CrTiO$_{4}$ [Pmn2$_{1}$, orthorhombic] was studied in r2SCAN, where its unit cell volume (12 atoms) equals 119.0 Å³.

Within r²SCANh, PbZn$_{15}$Ge$_{16}$O$_{48}$ [R3, rhombohedral] is found to have a cell volume (hexagonal axes) of 2395 Å³ and a number of atoms in the cell of 240.

Within r²SCAN+rVV10, MnFeNi$_{4}$Cu$_{2}$N$_{2}$ [I4/mmm, tetragonal] (remark: not the ground state) is found to have a unit cell volume (Z = 2) of 210.5 Å³.

Within rev-vdW-DF2, InAl$_{5}$Te$_{3}$Se$_{3}$ [Cm, monoclinic] is found to have a unit-cell volume (24 atoms) of 700.5 Å³.

Hf$_{3}$Se$_{2}$ [I4/mmm, tetragonal] was studied in r²SCAN+D4, where its unit cell volume equals 214.7 Å³ and its number of atoms in the cell equals 10.

Ni$_{3}$Te$_{2}$S$_{2}$ [R$\bar{3}$c, rhombohedral] was studied in r2SCAN, where its conventional cell volume (hexagonal axes, Z = 6) equals 758.9 Å³.

Within HSE06, PdMn [P4/mmm, tetragonal] (remark: doubtful: it relaxed to a cell whose proportions differ from the given one's by over 8%) is found to have a unit cell volume (2 atoms) of 30.95 Å³ and a volume per atom of 15.47 Å³.

Within r²SCAN+rVV10, TaSbS$_{4}$ [P2/m, monoclinic] is found to have a cell volume (Z = 1) of 138.2 Å³.